DFT (LDA) gives Ag2HgGeSe2Te2 (Fmm2) a unit cell volume of 893.0 Å³ and a number of formula units Z of 4.

PET-OMat-S (machine-learned potential) predicts that GeHf3Si2N8 (Pm) has a cell volume V of 196.0 Å³ and a number of formula units Z of 1.

OFR2 gives Ti4InC2O (P-6m2) a cell volume V of 98.33 Å³, a number of formula units Z of 1 and a volume per atom of 12.29 Å³.

PET-OMAD-S+D3(BJ) (machine-learned potential) predicts that YSc2In2N5 (Cm) has a volume of the conventional unit cell (20 atoms) of 241.2 Å³ and a volume per atom of 12.06 Å³.

hybrid DFT (HSE06) gives Zr2Cu2Si2AsP (P4mm) a volume of the conventional unit cell of 125.1 Å³ and a number of formula units Z of 1.

DFT (r2SCAN) predicts that Rb4HClBr2 (P2/m) has a conventional cell volume of 296.5 Å³ and a number of formula units Z of 1.

DFT-PBEsol gives TiRh3Ga2 (Cmmm) a cell volume V (Z = 2) of 164.9 Å³.

DFT (r2SCAN) gives VWB (Pnma) a conventional cell volume (Z = 4) of 134.5 Å³.

r²SCAN+rVV10 gives MoO3 (Pmc21) a unit-cell volume (8 atoms) of 109.1 Å³ and a volume per atom of 13.64 Å³.

DFT-PBE gives B2 TiRu (Pm-3m) a cell volume (Z = 1) of 29.26 Å³.

DFT (r2SCAN) gives InAlGa2Sb4 (I-4) a cell volume of 487.6 Å³ and a number of atoms in the cell of 16.

optB88-vdW predicts that CuCd (Pm-3m) has a cell volume V (Z = 1) of 32.41 Å³ and a volume per atom of 16.20 Å³.

DFT (LDA) predicts that BaAg2SiTe4 (I222) has a unit cell volume (Z = 2) of 468.4 Å³ and a volume per atom of 29.28 Å³.

DFT-PBEsol gives ε-FeSi a volume of the unit cell (Z = 4) of 86.50 Å³ and a volume per atom of 10.81 Å³.

DFT (r2SCAN) predicts that Sc3Au11 (Immm) has a volume of the conventional unit cell (28 atoms) of 531.7 Å³.

DFT-PBEsol predicts that cubic perovskite TlNiF3 (Pm-3m) (remark: not the ground state) has a volume of the conventional unit cell (5 atoms) of 67.48 Å³.

DFT (r2SCAN) gives SiZrCN (R3m) a volume of the unit cell (hexagonal axes, Z = 3) of 123.0 Å³.

DFT (r2SCAN) predicts that Mn2ZnN (Cmcm) has a unit cell volume (Z = 4) of 187.8 Å³.

DFT-PBEsol gives TiC (P6/mmm) a cell volume V of 61.98 Å³ and a number of atoms in the cell of 6.

PET-MAD-S 1.6 (machine-learned potential) predicts that Fr2Cs3HBr4 (Cm) has a unit cell volume (Z = 2) of 943.7 Å³.

MACE-MPA-0+D3(BJ) (machine-learned potential) predicts that SeO3 (Ama2) has a volume of the unit cell of 262.2 Å³, a number of formula units Z of 4 and a volume per atom of 16.38 Å³.

DFT (r2SCAN) predicts that Mg4BeGa4 (C2/m) has a unit cell volume (36 atoms) of 649.8 Å³ and a volume per atom of 18.05 Å³.

DFT (LDA) gives ordered Hf0.5Ti0.5O2 (F-43m) a unit cell volume (24 atoms) of 631.1 Å³.

CHGNet 0.3.0 (machine-learned potential) gives NbPt3 (I4/mmm) a conventional cell volume of 128.0 Å³ and a number of atoms in the cell of 8.